DFT results

Within r2SCAN, the ZrNi/SiGe(110) interface is found to have an interface energy of -0.07 J/m².

the PtSn4/AlAs(110) interface was studied in r2SCAN, where its interface energy equals 0.90 J/m².

the Nb5Si3/Si(001) interface, with Se segregation was studied in r2SCAN, where its interface energy equals 1.37 J/m².

Within r2SCAN, the Ni2Si/AlP(001) interface is found to have an interface energy of 1.48 J/m².

GdSi on GaP(110) was studied in r2SCAN, where its interface energy equals -0.541 J/m².

Within r2SCAN, V3Pd on CdZnTe2(001) is found to have an interface energy of 0.90 J/m².

Within r2SCAN, the Ag3In/SiGe(110) interface is found to have an interface energy of 0.78 J/m².

Within r2SCAN, the LaRu2/SiGe(001) interface is found to have an interface energy of -0.87 J/m².

Nb3In on 6H-SiC(000-1) was studied in r2SCAN, where its interface energy equals 1.18 J/m².

the Ga/InP(001) interface was studied in r2SCAN, where its interface energy equals 0.342 J/m².

the Hf3Si2/Si(001) interface, with Se segregation was studied in r2SCAN, where its interface energy equals 0.99 J/m².

Within r2SCAN, the ErH2/AlGaSb2(110) interface is found to have an interface energy of 0.58 J/m².